crystal & symmetry & method & result & experiment \\
\hline
NbCoB & P-62m, #189 & r²SCAN & largest spin magnetic moment in an atom-centered sphere 1.21 μB & - \\
LiIn2TiCl6 & P-1, #2 & r2SCAN+U & largest spin magnetic moment in an atom-centered sphere 0.83 μB & - \\
KTlOs2O8 & C2/m & r²SCAN & largest spin magnetic moment in an atom-centered sphere 0.29 μB & - \\
LiCrSnCl6 & P-31c, #163 & r2SCAN+U & largest spin magnetic moment in an atom-centered sphere 2.76 μB & - \\
Hf2Mn3Ge & P63/mmc, #194 & r²SCAN & largest spin magnetic moment in an atom-centered sphere 3.15 μB; relative energy of the lowest-lying non-altermagnetic spin structure (lowest altermagnet taken as zero) -101 meV per magnetic atom & - \\
BaRh(BO3)2 & R-3 & r²SCAN & largest spin magnetic moment in an atom-centered sphere 0.50 μB & - \\
Ni6SiS2 & I4mm, #107 & r²SCAN & largest spin magnetic moment in an atom-centered sphere 0.37 μB & - \\
Na2CoTeO6 & Cc, #9 & r2SCAN+U & largest spin magnetic moment in an atom-centered sphere 0.96 μB; relative energy of the lowest-lying non-altermagnetic spin structure (lowest altermagnet taken as zero) -0.4 meV per magnetic atom & - \\
CaCuO2 & Pnma, #62 & r2SCAN+U & largest spin magnetic moment in an atom-centered sphere 0.61 μB; average spin splitting in the highest 1 eV of occupied states 0.023 eV; average spin splitting within 1 eV above the conduction band minimum 0.007 eV; relative energy of the lowest-lying non-altermagnetic spin structure (lowest altermagnet taken as zero) 0.8 meV per magnetic atom & CaCuO2 (P4/mmm): ordered moment 0.51 μB (for Cu) \\
BeFe2Br8 & P1, #1 & r2SCAN+U+rVV10 & largest spin magnetic moment in an atom-centered sphere 3.84 μB & - \\
Rb2CuF6 & I4/mmm & r²SCAN & largest spin magnetic moment in an atom-centered sphere 0.52 μB & - \\
CsCr(SeO4)2 & P-3, #147 & r²SCAN & largest spin magnetic moment in an atom-centered sphere 2.41 μB & - \\
vanadium(IV) fluoride (VF4) & P21/c, #14 & r2SCAN+U+rVV10 & largest spin magnetic moment in an atom-centered sphere 0.75 μB; average spin splitting in the highest 1 eV of occupied states 0.015 eV; average spin splitting within 1 eV above the conduction band minimum 0.013 eV; relative energy of the lowest-lying non-altermagnetic spin structure (lowest altermagnet taken as zero) 0.0 meV per magnetic atom & - \\
Mn2Pt3Cu3 & Pmmm & r²SCAN & largest spin magnetic moment in an atom-centered sphere 4.03 μB & - \\
Sc5Cu3 & P4/mmm, #123 & r²SCAN & largest spin magnetic moment in an atom-centered sphere 0.16 μB & - \\
KFe3(HPO4)2(H2PO4)F2 & C2/c, #15 & r2SCAN+U & largest spin magnetic moment in an atom-centered sphere 3.45 μB; average spin splitting in the highest 1 eV of occupied states 0.002 eV; average spin splitting within 1 eV above the conduction band minimum 0.008 eV; relative energy of the lowest-lying non-altermagnetic spin structure (lowest altermagnet taken as zero) 0.3 meV per magnetic atom & - \\
RbUZrTe5 & Pmma, #51 & r2SCAN+rVV10 & largest spin magnetic moment in an atom-centered sphere 2.31 μB & - \\
FeTiSbO6 & P-31c, #163 & r2SCAN+U & largest spin magnetic moment in an atom-centered sphere 4.10 μB; average spin splitting in the highest 1 eV of occupied states 0.033 eV; average spin splitting within 1 eV above the conduction band minimum 0.010 eV; relative energy of the lowest-lying non-altermagnetic spin structure (lowest altermagnet taken as zero) 4.5 meV per magnetic atom & - \\
YCo2 & P6/mmm, #191 & r²SCAN & largest spin magnetic moment in an atom-centered sphere 1.65 μB & - \\
Zr2FePdCu2In2 & P-4m2, #115 & r²SCAN & largest spin magnetic moment in an atom-centered sphere 2.31 μB & - \\
Zr3CoSi2 & Pnma, #62 & r²SCAN & largest spin magnetic moment in an atom-centered sphere 0.63 μB; average spin splitting in the highest 1 eV of occupied states 0.023 eV; average spin splitting within 1 eV above the conduction band minimum 0.026 eV; relative energy of the lowest-lying non-altermagnetic spin structure (lowest altermagnet taken as zero) 2.3 meV per magnetic atom & - \\
CrSnS3 & R-3, #148 & r2SCAN+rVV10 & largest spin magnetic moment in an atom-centered sphere 2.75 μB & - \\
MgMnHfS4 & Imma & r²SCAN & largest spin magnetic moment in an atom-centered sphere 4.33 μB; relative energy of the lowest-lying non-altermagnetic spin structure (lowest altermagnet taken as zero) -9.0 meV per magnetic atom & - \\
Fe12O13 & P1, #1 & r2SCAN+U & largest spin magnetic moment in an atom-centered sphere 3.92 μB & - \\
C10H8CuN2O6PV & P-1, #2 & r2SCAN+rVV10 & largest spin magnetic moment in an atom-centered sphere 0.68 μB & - \\
CrRh6Cu & P4/mmm & r²SCAN & largest spin magnetic moment in an atom-centered sphere 2.47 μB & - \\
Ca2FeAlPO3 & P4/nmm, #129 & r²SCAN & largest spin magnetic moment in an atom-centered sphere 2.26 μB & - \\
BiVO(PO4) & P-1, #2 & r2SCAN+U & largest spin magnetic moment in an atom-centered sphere 2.25 μB & - \\
Sc2MoPt9 & P4/mmm & r²SCAN & largest spin magnetic moment in an atom-centered sphere 0.74 μB & - \\
RbAgPuSe2S & P21/m, #11 & r2SCAN+rVV10 & largest spin magnetic moment in an atom-centered sphere 4.17 μB & - \\
bonshtedtite (sodium iron carbonate phosphate) & - & r2SCAN+U & largest spin magnetic moment in an atom-centered sphere 3.46 μB & - \\
Sr2YMn2GaO7 & Ima2, #46 & r2SCAN+U & largest spin magnetic moment in an atom-centered sphere 4.01 μB; relative energy of the lowest-lying non-altermagnetic spin structure (lowest altermagnet taken as zero) -1.0 meV per magnetic atom & - \\